Within r2SCAN meta-GGA, Nb$_5$Mo$_3$ in No. 123 is found to have a unit cell volume of 136.2 Å³, a number of atoms in the cell of 8 and a volume per atom of 17.02 Å³.